Computed values

Crystal, Method, Remark, "c_v (harmonic, 100 K) [J/g·K]", "c_v (harmonic, 150 K) [J/g·K]", "c_v (harmonic, 200 K) [J/g·K]", "c_v (harmonic, 250 K) [J/g·K]", "c_v (harmonic, 300 K) [J/g·K]", "c_v (harmonic, 400 K) [J/g·K]"
a-ITZO (Sn:In:Zn = 57:35:8), r²SCAN+rVV10, a learned potential made the glass, 0.163, 0.239, 0.298, 0.342, 0.373, 0.414
"a-Se-Ge (39 at.% Ge, balance Se)", r²SCAN+rVV10, a learned potential made the glass, 0.222, 0.267, 0.290, 0.302, 0.309, 0.316